Simulation summary

AlBaSiH in P3m1 by r2SCAN meta-GGA -> entropy of lattice vibrations at 50 K 10.4 J/(mol K), entropy of lattice vibrations at 100 K 31.6 J/(mol K), entropy of lattice vibrations at 200 K 68.4 J/(mol K), entropy of lattice vibrations at 298 K 95.6 J/(mol K), entropy of lattice vibrations at 600 K 152.4 J/(mol K), entropy of lattice vibrations at 1000 K 199.2 J/(mol K)
cubic NiGdSb by r2SCAN meta-GGA -> entropy of lattice vibrations at 50 K 11.7 J/(mol K), entropy of lattice vibrations at 100 K 40.5 J/(mol K), entropy of lattice vibrations at 200 K 84.6 J/(mol K), entropy of lattice vibrations at 298 K 112.8 J/(mol K), entropy of lattice vibrations at 600 K 164.1 J/(mol K), entropy of lattice vibrations at 1000 K 202.2 J/(mol K)
TmCsS₂ in R3̄m by r²SCAN+rVV10 -> entropy of lattice vibrations at 50 K 22.4 J/(mol K), entropy of lattice vibrations at 100 K 57.6 J/(mol K), entropy of lattice vibrations at 200 K 111.6 J/(mol K), entropy of lattice vibrations at 298 K 148.4 J/(mol K), entropy of lattice vibrations at 600 K 216.0 J/(mol K), entropy of lattice vibrations at 1000 K 266.4 J/(mol K)
NaCsPH in P3m1 by r²SCAN+rVV10 -> entropy of lattice vibrations at 50 K 25.6 J/(mol K), entropy of lattice vibrations at 100 K 59.6 J/(mol K), entropy of lattice vibrations at 200 K 108.0 J/(mol K), entropy of lattice vibrations at 298 K 140.8 J/(mol K), entropy of lattice vibrations at 600 K 202.4 J/(mol K), entropy of lattice vibrations at 1000 K 249.6 J/(mol K)
CdK₄Br₆ in R3̄c by r²SCAN+rVV10 -> entropy of lattice vibrations at 50 K 99 J/(mol K), entropy of lattice vibrations at 100 K 236 J/(mol K), entropy of lattice vibrations at 200 K 410 J/(mol K), entropy of lattice vibrations at 298 K 517 J/(mol K), entropy of lattice vibrations at 600 K 707 J/(mol K), entropy of lattice vibrations at 1000 K 847 J/(mol K)
Hf₇Sr₂O₁₆ in R3̄ by r2SCAN meta-GGA -> entropy of lattice vibrations at 50 K 32 J/(mol K), entropy of lattice vibrations at 100 K 127 J/(mol K), entropy of lattice vibrations at 200 K 332 J/(mol K), entropy of lattice vibrations at 298 K 508 J/(mol K), entropy of lattice vibrations at 600 K 885 J/(mol K), entropy of lattice vibrations at 1000 K 1188 J/(mol K)
NiCaP₂O₇ in P1̄ by r²SCAN+U -> entropy of lattice vibrations at 50 K 9 J/(mol K), entropy of lattice vibrations at 100 K 40 J/(mol K), entropy of lattice vibrations at 200 K 112 J/(mol K), entropy of lattice vibrations at 298 K 176 J/(mol K), entropy of lattice vibrations at 600 K 323 J/(mol K), entropy of lattice vibrations at 1000 K 451 J/(mol K)
Sc₄SeS₅ in C2/m by r2SCAN meta-GGA -> entropy of lattice vibrations at 50 K 18 J/(mol K), entropy of lattice vibrations at 100 K 76 J/(mol K), entropy of lattice vibrations at 200 K 193 J/(mol K), entropy of lattice vibrations at 298 K 279 J/(mol K), entropy of lattice vibrations at 600 K 445 J/(mol K), entropy of lattice vibrations at 1000 K 570 J/(mol K)
InAu₂Te₃ in Cc by r²SCAN+rVV10 -> entropy of lattice vibrations at 50 K 73.8 J/(mol K), entropy of lattice vibrations at 100 K 146.4 J/(mol K), entropy of lattice vibrations at 200 K 239.4 J/(mol K), entropy of lattice vibrations at 298 K 297.0 J/(mol K), entropy of lattice vibrations at 600 K 400.2 J/(mol K), entropy of lattice vibrations at 1000 K 476.4 J/(mol K)
AuSrBaP in F4̄3m by r²SCAN+rVV10 -> entropy of lattice vibrations at 50 K 38.4 J/(mol K), entropy of lattice vibrations at 100 K 86.8 J/(mol K), entropy of lattice vibrations at 200 K 148.8 J/(mol K), entropy of lattice vibrations at 298 K 187.2 J/(mol K), entropy of lattice vibrations at 600 K 256.0 J/(mol K), entropy of lattice vibrations at 1000 K 306.8 J/(mol K)
IrRuBaO₆ in P312 by r2SCAN meta-GGA -> entropy of lattice vibrations at 50 K 21.6 J/(mol K), entropy of lattice vibrations at 100 K 59.4 J/(mol K), entropy of lattice vibrations at 200 K 131.4 J/(mol K), entropy of lattice vibrations at 298 K 192.6 J/(mol K), entropy of lattice vibrations at 600 K 327.6 J/(mol K), entropy of lattice vibrations at 1000 K 437.4 J/(mol K)
monoclinic TaS₃ in P2₁/m by r²SCAN+rVV10 -> entropy of lattice vibrations at 50 K 8.8 J/(mol K), entropy of lattice vibrations at 100 K 28.4 J/(mol K), entropy of lattice vibrations at 200 K 69.6 J/(mol K), entropy of lattice vibrations at 298 K 102.0 J/(mol K), entropy of lattice vibrations at 600 K 166.8 J/(mol K), entropy of lattice vibrations at 1000 K 216.8 J/(mol K)
ScNiF₅ in C2/c by r²SCAN+U -> entropy of lattice vibrations at 50 K 9.8 J/(mol K), entropy of lattice vibrations at 100 K 42.0 J/(mol K), entropy of lattice vibrations at 200 K 108.5 J/(mol K), entropy of lattice vibrations at 298 K 162.4 J/(mol K), entropy of lattice vibrations at 600 K 273.0 J/(mol K), entropy of lattice vibrations at 1000 K 359.1 J/(mol K)
PdKPS₄ in P4₂/mnm by r²SCAN+rVV10 -> entropy of lattice vibrations at 50 K 35.0 J/(mol K), entropy of lattice vibrations at 100 K 82.6 J/(mol K), entropy of lattice vibrations at 200 K 160.3 J/(mol K), entropy of lattice vibrations at 298 K 217.0 J/(mol K), entropy of lattice vibrations at 600 K 329.7 J/(mol K), entropy of lattice vibrations at 1000 K 417.2 J/(mol K)
La2Ni2Zn in Immm by r2SCAN meta-GGA -> entropy of lattice vibrations at 50 K 38.0 J/(mol K), entropy of lattice vibrations at 100 K 97.5 J/(mol K), entropy of lattice vibrations at 200 K 175.5 J/(mol K), entropy of lattice vibrations at 298 K 223.5 J/(mol K), entropy of lattice vibrations at 600 K 309.5 J/(mol K), entropy of lattice vibrations at 1000 K 373.0 J/(mol K)
TiBa₂S₄ in Pnma by r²SCAN+rVV10 -> entropy of lattice vibrations at 50 K 40.6 J/(mol K), entropy of lattice vibrations at 100 K 102.2 J/(mol K), entropy of lattice vibrations at 200 K 191.8 J/(mol K), entropy of lattice vibrations at 298 K 253.4 J/(mol K), entropy of lattice vibrations at 600 K 368.9 J/(mol K), entropy of lattice vibrations at 1000 K 457.1 J/(mol K)
VEuO₄ in I4₁/amd by r2SCAN meta-GGA -> entropy of lattice vibrations at 50 K 9.0 J/(mol K), entropy of lattice vibrations at 100 K 34.2 J/(mol K), entropy of lattice vibrations at 200 K 85.2 J/(mol K), entropy of lattice vibrations at 298 K 126.6 J/(mol K), entropy of lattice vibrations at 600 K 214.8 J/(mol K), entropy of lattice vibrations at 1000 K 286.8 J/(mol K)
hexagonal Ga₂S₃ in P6₁ by r2SCAN meta-GGA -> entropy of lattice vibrations at 50 K 14.5 J/(mol K), entropy of lattice vibrations at 100 K 44.5 J/(mol K), entropy of lattice vibrations at 200 K 100.0 J/(mol K), entropy of lattice vibrations at 298 K 141.5 J/(mol K), entropy of lattice vibrations at 600 K 223.5 J/(mol K), entropy of lattice vibrations at 1000 K 286.0 J/(mol K) [observed: Ga2S3 (Cc): standard entropy 33.4 cal/(mol K) (298 K)]
W₂CuLaO₈ in P1̄ by r2SCAN meta-GGA -> entropy of lattice vibrations at 50 K 26 J/(mol K), entropy of lattice vibrations at 100 K 82 J/(mol K), entropy of lattice vibrations at 200 K 186 J/(mol K), entropy of lattice vibrations at 298 K 270 J/(mol K), entropy of lattice vibrations at 600 K 448 J/(mol K), entropy of lattice vibrations at 1000 K 593 J/(mol K)
stannite-type FeCu₂GeSe₄ by r2SCAN meta-GGA -> entropy of lattice vibrations at 50 K 38.4 J/(mol K), entropy of lattice vibrations at 100 K 107.2 J/(mol K), entropy of lattice vibrations at 200 K 216.8 J/(mol K), entropy of lattice vibrations at 298 K 290.4 J/(mol K), entropy of lattice vibrations at 600 K 425.6 J/(mol K), entropy of lattice vibrations at 1000 K 527.2 J/(mol K)
TaPt2 in Cmcm by r2SCAN meta-GGA -> entropy of lattice vibrations at 50 K 18.0 J/(mol K), entropy of lattice vibrations at 100 K 51.0 J/(mol K), entropy of lattice vibrations at 200 K 96.3 J/(mol K), entropy of lattice vibrations at 298 K 125.1 J/(mol K), entropy of lattice vibrations at 600 K 176.7 J/(mol K), entropy of lattice vibrations at 1000 K 214.5 J/(mol K)
La3V2N6 in I4/mmm by r2SCAN meta-GGA -> entropy of lattice vibrations at 50 K 14 J/(mol K), entropy of lattice vibrations at 100 K 58 J/(mol K), entropy of lattice vibrations at 200 K 152 J/(mol K), entropy of lattice vibrations at 298 K 232 J/(mol K), entropy of lattice vibrations at 600 K 400 J/(mol K), entropy of lattice vibrations at 1000 K 535 J/(mol K)
Sr2ZnP2 in Cmc21 by r²SCAN+rVV10 -> entropy of lattice vibrations at 50 K 19.0 J/(mol K), entropy of lattice vibrations at 100 K 59.0 J/(mol K), entropy of lattice vibrations at 200 K 125.5 J/(mol K), entropy of lattice vibrations at 298 K 170.5 J/(mol K), entropy of lattice vibrations at 600 K 255.0 J/(mol K), entropy of lattice vibrations at 1000 K 318.0 J/(mol K)
InPt₂Ti₂Sb in I4̄2d by r2SCAN meta-GGA -> entropy of lattice vibrations at 50 K 19.8 J/(mol K), entropy of lattice vibrations at 100 K 66.6 J/(mol K), entropy of lattice vibrations at 200 K 146.4 J/(mol K), entropy of lattice vibrations at 298 K 201.0 J/(mol K), entropy of lattice vibrations at 600 K 302.4 J/(mol K), entropy of lattice vibrations at 1000 K 378.0 J/(mol K)
Ba3InS4Cl in I4/mcm by r²SCAN+rVV10 -> entropy of lattice vibrations at 50 K 54.9 J/(mol K), entropy of lattice vibrations at 100 K 142.2 J/(mol K), entropy of lattice vibrations at 200 K 267.3 J/(mol K), entropy of lattice vibrations at 298 K 350.1 J/(mol K), entropy of lattice vibrations at 600 K 502.2 J/(mol K), entropy of lattice vibrations at 1000 K 615.6 J/(mol K)
CuRbCl₃ in C2/c by r²SCAN+rVV10 -> entropy of lattice vibrations at 50 K 33.5 J/(mol K), entropy of lattice vibrations at 100 K 82.5 J/(mol K), entropy of lattice vibrations at 200 K 153.0 J/(mol K), entropy of lattice vibrations at 298 K 199.5 J/(mol K), entropy of lattice vibrations at 600 K 284.5 J/(mol K), entropy of lattice vibrations at 1000 K 347.5 J/(mol K)
GeAsTe in Pnna by r²SCAN+rVV10 -> entropy of lattice vibrations at 50 K 21.6 J/(mol K), entropy of lattice vibrations at 100 K 49.2 J/(mol K), entropy of lattice vibrations at 200 K 90.6 J/(mol K), entropy of lattice vibrations at 298 K 118.2 J/(mol K), entropy of lattice vibrations at 600 K 168.9 J/(mol K), entropy of lattice vibrations at 1000 K 207.0 J/(mol K)
BiAgO₂ in P2₁/m by r²SCAN+rVV10 -> entropy of lattice vibrations at 50 K 21.2 J/(mol K), entropy of lattice vibrations at 100 K 49.6 J/(mol K), entropy of lattice vibrations at 200 K 93.2 J/(mol K), entropy of lattice vibrations at 298 K 125.6 J/(mol K), entropy of lattice vibrations at 600 K 189.6 J/(mol K), entropy of lattice vibrations at 1000 K 239.2 J/(mol K)
WMnCa₂O₆ in R3 by r²SCAN+U -> entropy of lattice vibrations at 50 K 13 J/(mol K), entropy of lattice vibrations at 100 K 51 J/(mol K), entropy of lattice vibrations at 200 K 135 J/(mol K), entropy of lattice vibrations at 298 K 207 J/(mol K), entropy of lattice vibrations at 600 K 359 J/(mol K), entropy of lattice vibrations at 1000 K 481 J/(mol K)
Ba₂Si₅N₈ in Pmn2₁ by r2SCAN meta-GGA -> entropy of lattice vibrations at 50 K 14 J/(mol K), entropy of lattice vibrations at 100 K 50 J/(mol K), entropy of lattice vibrations at 200 K 132 J/(mol K), entropy of lattice vibrations at 298 K 212 J/(mol K), entropy of lattice vibrations at 600 K 406 J/(mol K), entropy of lattice vibrations at 1000 K 580 J/(mol K)
Au₂BaF₈ in I4̄ by r2SCAN meta-GGA -> entropy of lattice vibrations at 50 K 64 J/(mol K), entropy of lattice vibrations at 100 K 142 J/(mol K), entropy of lattice vibrations at 200 K 263 J/(mol K), entropy of lattice vibrations at 298 K 350 J/(mol K), entropy of lattice vibrations at 600 K 525 J/(mol K), entropy of lattice vibrations at 1000 K 660 J/(mol K)
Sc₄Au₃LaO₁₂ in Im3̄ by r2SCAN meta-GGA -> entropy of lattice vibrations at 50 K 24 J/(mol K), entropy of lattice vibrations at 100 K 92 J/(mol K), entropy of lattice vibrations at 200 K 248 J/(mol K), entropy of lattice vibrations at 298 K 388 J/(mol K), entropy of lattice vibrations at 600 K 690 J/(mol K), entropy of lattice vibrations at 1000 K 934 J/(mol K)